First-principles data

Compound  Symmetry  Method  p-type conductivity mass at 600 K and a doping level of 10²⁰ cm⁻³ [m₀]  Constant-relaxation-time thermoelectric power for 10²⁰ holes/cm³ at 600 K [μV/K]  n-type PF_best/PF_worst at 600 K and the optimal doping for the best axis  p-type PF_best/PF_worst at 600 K and the optimal doping for the best axis  n-type Fermi surface complexity factor N_v*K* at 10²⁰ cm⁻³ and 600 K  p-type N_v*K* at 600 K and a carrier density of 10²⁰ cm⁻³
CaGeTe2  Pm  Boltzmann transport at a constant relaxation time (r²SCAN's bands fitted to HSE06's, with spin-orbit coupling)  0.33  162  2.3  23.9  3.4  3.3